R-3m RbSmSe2(10-14) on Fm-3m Mg2Si(110); r2SCAN+rVV10; work of separation 0.80 J/m²; shortest distance across 2.72 Å; interface dipole -1.49 eV
Ibam SiS2(010) on Pm-3m KZnF3(100); r2SCAN+rVV10; work of separation 0.381 J/m²; shortest distance across 2.66 Å; interface dipole -1.26 eV